DFT results

Q: What does PBE+D3(BJ) give for Cs2HgSe (space group No. 225)?
A: The unit cell volume is 625.6 Å³, the number of atoms in the cell is 16 and the volume per atom is 39.10 Å³.

Q: What does PET-MAD-S 1.6+D3(BJ) (machine-learned potential) give for Rb3KCu2As2 (space group No. 6)?
A: The unit-cell volume (8 atoms) is 234.1 Å³.

Q: What does PET-MAD-S 1.6 (machine-learned potential) give for Cs2V2TeSSe4 (space group No. 1)?
A: The unit cell volume (10 atoms) is 315.4 Å³ and the volume per atom is 31.54 Å³.

Task: estimate the HSE result for Pt7Pd2 (space group No. 189).
Answer: volume of the unit cell 137.0 Å³ and number of atoms in the cell 9